cubic Rh$_{2}$TiZn [Fm$\bar{3}$m, cubic] | r2SCAN | interband part of Im ε(ω) at a photon energy of 0.5 eV: 66 | interband part of Im ε(ω) at a photon energy of 0.75 eV: 55 | interband part of Im ε(ω) at a photon energy of 1 eV: 44 | interband part of Im ε(ω) at a photon energy of 1.25 eV: 36 | interband part of Im ε(ω) at a photon energy of 1.5 eV: 30 | interband part of Im ε(ω) at a photon energy of 2 eV: 17
UB2C [R-3m] | r2SCAN | interband part of Im ε(ω) at a photon energy of 0.5 eV: 40 | interband part of Im ε(ω) at a photon energy of 0.75 eV: 42 | interband part of Im ε(ω) at a photon energy of 1 eV: 32 | interband part of Im ε(ω) at a photon energy of 1.25 eV: 24 | interband part of Im ε(ω) at a photon energy of 1.5 eV: 22 | interband part of Im ε(ω) at a photon energy of 2 eV: 16
rhombohedral Cu$_{3}$Sn$_{4}$ [R$\bar{3}$m, rhombohedral] | r2SCAN | interband part of Im ε(ω) at a photon energy of 0.5 eV: 104 | interband part of Im ε(ω) at a photon energy of 0.75 eV: 76 | interband part of Im ε(ω) at a photon energy of 1 eV: 50 | interband part of Im ε(ω) at a photon energy of 1.25 eV: 41 | interband part of Im ε(ω) at a photon energy of 1.5 eV: 35 | interband part of Im ε(ω) at a photon energy of 2 eV: 24
orthorhombic IrSc$_{2}$Si [Amm2, orthorhombic] | r2SCAN | interband part of Im ε(ω) at a photon energy of 3 eV: 11 | interband part of Im ε(ω) at a photon energy of 5 eV: 6.5
rhombohedral Au$_{4}$BaBi$_{2}$Ca [R$\bar{3}$m, rhombohedral] | r2SCAN+rVV10 | interband part of Im ε(ω) at a photon energy of 3 eV: 10 | interband part of Im ε(ω) at a photon energy of 5 eV: 6.5
orthorhombic AlGa$_{4}$La [Cmcm, orthorhombic] | r2SCAN | interband part of Im ε(ω) at a photon energy of 3 eV: 16 | interband part of Im ε(ω) at a photon energy of 5 eV: 5.8
tetragonal B$_{2}$Rh$_{5}$SbY$_{2}$ [P4/mbm, tetragonal] | r2SCAN | interband part of Im ε(ω) at a photon energy of 3 eV: 14 | interband part of Im ε(ω) at a photon energy of 5 eV: 11
Zr2GeSiSe2 [P-4m2] | r2SCAN | interband part of Im ε(ω) at a photon energy of 0.5 eV: 59 | interband part of Im ε(ω) at a photon energy of 0.75 eV: 13 | interband part of Im ε(ω) at a photon energy of 1 eV: 9.9 | interband part of Im ε(ω) at a photon energy of 1.25 eV: 13 | interband part of Im ε(ω) at a photon energy of 1.5 eV: 12 | interband part of Im ε(ω) at a photon energy of 2 eV: 12
SrMg11Pt [C2/m] | r2SCAN | interband part of Im ε(ω) at a photon energy of 3 eV: 5.7 | interband part of Im ε(ω) at a photon energy of 5 eV: 1.8
Ti5Nb2Rh [Fmm2] | r2SCAN | interband part of Im ε(ω) at a photon energy of 0.5 eV: 97 | interband part of Im ε(ω) at a photon energy of 0.75 eV: 75 | interband part of Im ε(ω) at a photon energy of 1 eV: 47 | interband part of Im ε(ω) at a photon energy of 1.25 eV: 40 | interband part of Im ε(ω) at a photon energy of 1.5 eV: 29 | interband part of Im ε(ω) at a photon energy of 2 eV: 25
monoclinic NiTe$_{5}$Y$_{6}$ [C2/m, monoclinic] | r2SCAN+rVV10 | interband part of Im ε(ω) at a photon energy of 3 eV: 7.9 | interband part of Im ε(ω) at a photon energy of 5 eV: 8.8
hexagonal Ge$_{3}$SrTi [P6$_{3}$/mmc, hexagonal] | r2SCAN | interband part of Im ε(ω) at a photon energy of 0.5 eV: 36 | interband part of Im ε(ω) at a photon energy of 0.75 eV: 34 | interband part of Im ε(ω) at a photon energy of 1 eV: 29 | interband part of Im ε(ω) at a photon energy of 1.25 eV: 29 | interband part of Im ε(ω) at a photon energy of 1.5 eV: 22 | interband part of Im ε(ω) at a photon energy of 2 eV: 16
orthorhombic Ag$_{6}$Au$_{5}$Pd [Immm, orthorhombic] | r2SCAN | interband part of Im ε(ω) at a photon energy of 3 eV: 6.8 | interband part of Im ε(ω) at a photon energy of 5 eV: 4.6
orthorhombic AlGa$_{4}$Zn$_{5}$ [Pmmn, orthorhombic] | r2SCAN | interband part of Im ε(ω) at a photon energy of 0.5 eV: 208 | interband part of Im ε(ω) at a photon energy of 0.75 eV: 139 | interband part of Im ε(ω) at a photon energy of 1 eV: 114 | interband part of Im ε(ω) at a photon energy of 1.25 eV: 89 | interband part of Im ε(ω) at a photon energy of 1.5 eV: 54 | interband part of Im ε(ω) at a photon energy of 2 eV: 28
tetragonal Ag$_{6}$Al$_{2}$Sr [P4/mmm, tetragonal] | r2SCAN | interband part of Im ε(ω) at a photon energy of 0.5 eV: 84 | interband part of Im ε(ω) at a photon energy of 0.75 eV: 80 | interband part of Im ε(ω) at a photon energy of 1 eV: 38 | interband part of Im ε(ω) at a photon energy of 1.25 eV: 22 | interband part of Im ε(ω) at a photon energy of 1.5 eV: 19 | interband part of Im ε(ω) at a photon energy of 2 eV: 10
tetragonal Ca$_{3}$Pd$_{5}$Zn$_{2}$ [P4/mbm, tetragonal] | r2SCAN | interband part of Im ε(ω) at a photon energy of 3 eV: 5.4 | interband part of Im ε(ω) at a photon energy of 5 eV: 4.9
rhombohedral CuFePt$_{2}$ [R$\bar{3}$m, rhombohedral] | r2SCAN | interband part of Im ε(ω) at a photon energy of 3 eV: 14 | interband part of Im ε(ω) at a photon energy of 5 eV: 5.8
orthorhombic Ge$_{3}$Ru$_{2}$Y$_{3}$ [Cmcm, orthorhombic] | r2SCAN | interband part of Im ε(ω) at a photon energy of 3 eV: 13 | interband part of Im ε(ω) at a photon energy of 5 eV: 8.7
hexagonal Al$_{3}$Ga$_{3}$La$_{2}$ [P$\bar{6}$m2, hexagonal] | r2SCAN | interband part of Im ε(ω) at a photon energy of 0.5 eV: 32 | interband part of Im ε(ω) at a photon energy of 0.75 eV: 35 | interband part of Im ε(ω) at a photon energy of 1 eV: 37 | interband part of Im ε(ω) at a photon energy of 1.25 eV: 39 | interband part of Im ε(ω) at a photon energy of 1.5 eV: 40 | interband part of Im ε(ω) at a photon energy of 2 eV: 29
KCd2Zn2P3 [R-3m] | r2SCAN | interband part of Im ε(ω) at a photon energy of 3 eV: 9.6 | interband part of Im ε(ω) at a photon energy of 5 eV: 10
orthorhombic Ge$_{2}$NiPt$_{3}$ [Ibam, orthorhombic] | r2SCAN | interband part of Im ε(ω) at a photon energy of 3 eV: 14 | interband part of Im ε(ω) at a photon energy of 5 eV: 9.2
tetragonal As$_{2}$Cu$_{2}$Sr [I4/mmm, tetragonal] | r2SCAN | interband part of Im ε(ω) at a photon energy of 3 eV: 8.2 | interband part of Im ε(ω) at a photon energy of 5 eV: 8.8
BaAgSe2 [P4/nmm] | r2SCAN+rVV10 | interband part of Im ε(ω) at a photon energy of 3 eV: 2.5 | interband part of Im ε(ω) at a photon energy of 5 eV: 6.7
rhombohedral Ag$_{6}$Al$_{2}$Ga$_{3}$ [R$\bar{3}$m, rhombohedral] | r2SCAN | interband part of Im ε(ω) at a photon energy of 0.5 eV: 104 | interband part of Im ε(ω) at a photon energy of 0.75 eV: 50 | interband part of Im ε(ω) at a photon energy of 1 eV: 33 | interband part of Im ε(ω) at a photon energy of 1.25 eV: 23 | interband part of Im ε(ω) at a photon energy of 1.5 eV: 18 | interband part of Im ε(ω) at a photon energy of 2 eV: 18
tetragonal Cm$_{2}$Sb [I4/mmm, tetragonal] | r2SCAN+rVV10 | interband part of Im ε(ω) at a photon energy of 3 eV: 12 | interband part of Im ε(ω) at a photon energy of 5 eV: 9.0
orthorhombic IrMg$_{2}$Y [Cmcm, orthorhombic] | r2SCAN | interband part of Im ε(ω) at a photon energy of 0.5 eV: 57 | interband part of Im ε(ω) at a photon energy of 0.75 eV: 40 | interband part of Im ε(ω) at a photon energy of 1 eV: 29 | interband part of Im ε(ω) at a photon energy of 1.25 eV: 20 | interband part of Im ε(ω) at a photon energy of 1.5 eV: 18 | interband part of Im ε(ω) at a photon energy of 2 eV: 14
orthorhombic BNbPt [Cmcm, orthorhombic] | r2SCAN | interband part of Im ε(ω) at a photon energy of 0.5 eV: 43 | interband part of Im ε(ω) at a photon energy of 0.75 eV: 38 | interband part of Im ε(ω) at a photon energy of 1 eV: 35 | interband part of Im ε(ω) at a photon energy of 1.25 eV: 32 | interband part of Im ε(ω) at a photon energy of 1.5 eV: 26 | interband part of Im ε(ω) at a photon energy of 2 eV: 23
MnRhAs [P-62m] | r2SCAN | interband part of Im ε(ω) at a photon energy of 3 eV: 16 | interband part of Im ε(ω) at a photon energy of 5 eV: 8.0
cubic MnRhRuSn [F$\bar{4}$3m, cubic] | r2SCAN | interband part of Im ε(ω) at a photon energy of 3 eV: 17 | interband part of Im ε(ω) at a photon energy of 5 eV: 8.7
monoclinic Ir$_{2}$RuSc$_{8}$ [C2/m, monoclinic] | r2SCAN | interband part of Im ε(ω) at a photon energy of 0.5 eV: 44 | interband part of Im ε(ω) at a photon energy of 0.75 eV: 32 | interband part of Im ε(ω) at a photon energy of 1 eV: 19 | interband part of Im ε(ω) at a photon energy of 1.25 eV: 16 | interband part of Im ε(ω) at a photon energy of 1.5 eV: 19 | interband part of Im ε(ω) at a photon energy of 2 eV: 18
orthorhombic AuCaLaPt [Amm2, orthorhombic] | r2SCAN | interband part of Im ε(ω) at a photon energy of 0.5 eV: 55 | interband part of Im ε(ω) at a photon energy of 0.75 eV: 36 | interband part of Im ε(ω) at a photon energy of 1 eV: 27 | interband part of Im ε(ω) at a photon energy of 1.25 eV: 19 | interband part of Im ε(ω) at a photon energy of 1.5 eV: 13 | interband part of Im ε(ω) at a photon energy of 2 eV: 6.8
Ti2GeC [R-3m] | r2SCAN | interband part of Im ε(ω) at a photon energy of 0.5 eV: 35 | interband part of Im ε(ω) at a photon energy of 0.75 eV: 31 | interband part of Im ε(ω) at a photon energy of 1 eV: 24 | interband part of Im ε(ω) at a photon energy of 1.25 eV: 23 | interband part of Im ε(ω) at a photon energy of 1.5 eV: 20 | interband part of Im ε(ω) at a photon energy of 2 eV: 17